CaScPd$_2$As$_2$ (space group P6$_3$/mmc) / r²SCAN / energy above the hull (EAH) 48 meV/atom / cohesive energy 4.43 eV per atom / D(E$_F$) 0.30 per eV per atom / unrenormalized Sommerfeld coefficient γ$_0$ 4.20 mJ/(mol K²) / ρ$_{calc}$ 6.48 g/cm^3
ZnGa$_4$Al$_{15}$ (space group P4/mmm) / r²SCAN / energy above the hull (EAH) 51 meV/atom / cohesive energy 3.28 eV per atom / D(E$_F$) 0.35 per eV per atom / unrenormalized Sommerfeld coefficient γ$_0$ 16.2 mJ/(mol K²) / ρ$_{calc}$ 3.88 g/cm^3
DyNiAl$_4$ (space group Cmcm) / r²SCAN / energy above the hull (EAH) 0.0 meV/atom / D(E$_F$) 0.32 per eV per atom / unrenormalized Sommerfeld coefficient γ$_0$ 4.56 mJ/(mol K²) / ρ$_{calc}$ 5.37 g/cm^3
Ti$_2$NbSi$_6$ (space group C222) / r²SCAN / energy above the hull (EAH) 14 meV/atom / cohesive energy 5.40 eV per atom / D(E$_F$) 0.28 per eV per atom / unrenormalized Sommerfeld coefficient γ$_0$ 5.85 mJ/(mol K²) / ρ$_{calc}$ 4.65 g/cm^3
YBi$_{12}$O$_{20}$ (space group I23) / r²SCAN / energy above the hull (EAH) 60 meV/atom / cohesive energy 4.09 eV per atom / D(E$_F$) 0.37 per eV per atom / unrenormalized Sommerfeld coefficient γ$_0$ 28.7 mJ/(mol K²) / ρ$_{calc}$ 9.09 g/cm^3 / E$_{form}$ (SOC) -1.253 eV per atom
Sr$_3$In$_8$ (space group Immm) / r²SCAN / energy above the hull (EAH) 36 meV/atom / cohesive energy 2.72 eV per atom / D(E$_F$) 0.37 per eV per atom / unrenormalized Sommerfeld coefficient γ$_0$ 9.6 mJ/(mol K²) / ρ$_{calc}$ 5.80 g/cm^3
MnNi$_6$Al$_5$ (space group Cmmm) / r²SCAN / energy above the hull (EAH) 10 meV/atom / cohesive energy 4.70 eV per atom / D(E$_F$) 0.43 per eV per atom / unrenormalized Sommerfeld coefficient γ$_0$ 12.2 mJ/(mol K²) / ρ$_{calc}$ 6.34 g/cm^3
ScCu$_4$Zn$_4$ (space group I4/mmm) / r²SCAN / energy above the hull (EAH) 110 meV/atom / cohesive energy 2.94 eV per atom / D(E$_F$) 0.35 per eV per atom / unrenormalized Sommerfeld coefficient γ$_0$ 7.38 mJ/(mol K²) / ρ$_{calc}$ 7.56 g/cm^3